Computed values

ScRhFeCd (F-43m) | DFT-LDA | unit cell volume: 239.4 Å³ | number of atoms in the cell: 16 | volume per atom: 14.96 Å³
Ba2AlBiO6 (Fm-3m) | r²SCAN | unit cell volume (Z = 4): 537.0 Å³
VCrRh (P4/nmm) | r²SCAN | unit cell volume (6 atoms): 79.92 Å³
Ta3AlC4 (Cmmm) | GGA-PBEsol | unit cell volume (Z = 2): 170.4 Å³
NiAs-type aluminum arsenide (P63/mmc) | PET-OMAD-S (machine-learned potential) | unit cell volume (4 atoms): 72.08 Å³
TlBaZnBr5 (C2/c) | r2SCAN+rVV10 | unit cell volume: 1203 Å³ | number of atoms in the cell: 32
Ba2ScO4 (I4/mmm) | r2SCAN+rVV10 | unit cell volume: 228.4 Å³ | number of formula units Z: 2
HfZnGa2 (P4/mmm) | DFT-LDA | unit cell volume: 61.62 Å³ | number of formula units Z: 1
aluminum (Al) | GGA-PBE | unit cell volume (4 atoms): 66.21 Å³
DyCuSn (P63mc) | r²SCAN | unit cell volume: 127.8 Å³ | number of atoms in the cell: 6
Zr4Cr3C2N5 (R3m) | r²SCAN | unit cell volume (hexagonal axes, 42 atoms): 462.3 Å³
WTiSi2 (Pmc21) | MACE-MPA-0 (machine-learned potential) (remark: doubtful: it relaxed to a cell whose proportions differ from the given one's by over 8%) | unit cell volume: 113.1 Å³ | number of atoms in the cell: 8
W5Te2Se2S6 (P-6) | HSE06+D3 | unit cell volume: 857.2 Å³ | number of atoms in the cell: 45 | volume per atom: 19.05 Å³
Ba3Lu4O9 (R3) | r²SCAN | unit cell volume (hexagonal axes, Z = 3): 775.2 Å³
Ti4ZrSiN2 (P-6m2) | r²SCAN | unit cell volume (8 atoms): 109.1 Å³
AuGaSi (F-43m) | r²SCAN | unit cell volume (Z = 4): 218.3 Å³
Li2MgZnAs2 (P-4m2) | r²SCAN | unit cell volume: 111.3 Å³ | number of atoms in the cell: 6 | volume per atom: 18.55 Å³
Ga6SbAs5 (Cm) | r²SCAN | unit cell volume: 576.5 Å³ | number of formula units Z: 2 | volume per atom: 24.02 Å³
AgGaTe2 (R-3m) | PET-OMat-S (machine-learned potential) | unit cell volume (hexagonal axes): 303.2 Å³ | number of formula units Z: 3
TaNbO5 (Pmc21) | SevenNet-0 (machine-learned potential) | unit cell volume: 261.5 Å³ | number of atoms in the cell: 14 | volume per atom: 18.68 Å³
La3Re2O10 (C2/m) | r²SCAN | unit cell volume (30 atoms): 399.9 Å³
SiGe (Pmm2) | SevenNet-0 (machine-learned potential) | unit cell volume: 174.7 Å³ | number of atoms in the cell: 8 | volume per atom: 21.84 Å³
Cs4Ba3SrBi4 (I-42m) | GGA-PBEsol | unit cell volume: 1240 Å³ | number of atoms in the cell: 24 | volume per atom: 51.66 Å³
In2Bi2Se5 (P-3m1) | vdW-DF-C09 | unit cell volume (Z = 1): 243.9 Å³ | volume per atom: 27.10 Å³
silver selenate (Ag2SeO4) (Fddd) | r²SCAN | unit cell volume: 826.1 Å³ | number of atoms in the cell: 56
PbZnS2 (P4/mmm) | GGA-PBEsol | unit cell volume: 84.26 Å³ | number of atoms in the cell: 4 | volume per atom: 21.06 Å³
Hf4NbVC6 (C2/m) | r2SCAN+rVV10+SOC | unit cell volume: 278.1 Å³ | number of formula units Z: 2
Co4Ga3Sn (R-3m) | r²SCAN | unit cell volume (hexagonal axes, 24 atoms): 300.6 Å³
Mo2InC (R3m) | BEEF-vdW | unit cell volume (hexagonal axes, 12 atoms): 178.3 Å³
Cu3VS4 (P-43m) | r²SCAN | unit cell volume (8 atoms): 141.8 Å³ | volume per atom: 17.72 Å³
RuAl3 (P-6m2) | PET-OMat-S (machine-learned potential) | unit cell volume: 61.73 Å³ | number of atoms in the cell: 4 | volume per atom: 15.43 Å³
Sr3HfTi2O9 (P4/mmm) | SevenNet-l3i5 (machine-learned potential) | unit cell volume (15 atoms): 194.6 Å³